T2-phase Ta5GeB2, (101) face, outermost layer Ta, subsurface Ge and, on the other side, outermost layer B, subsurface Ta by r²SCAN → average surface formation energy 3.28 J/m^2, average isotropic surface stress (positive = tensile) 3.0 N/m
BiTeS (C2/m, no. 12), free holes by r2SCAN + spin-orbit coupling (remark: The undoped crystal's own electrons and holes change the coefficient by 10 μV/K or more up to 10²⁰ per cm³ at 300 K, up to 10²⁰ at 600 K and up to 10²¹ at 900 K, and the second set's often at heavier doping and lower temperature too. Those values, of which some even have their sign reversed, hang on the overlap, and on giving electrons and holes the same relaxation time. r2SCAN can close a real gap. HSE06 gives these bands no gap) → S (600 K, doping 1e+18 cm⁻³) -111 μV/K, S (600 K, doping 1e+19 cm⁻³) -109 μV/K, S (600 K, doping 1e+20 cm⁻³) -85 μV/K, S (600 K, doping 1e+21 cm⁻³) 39 μV/K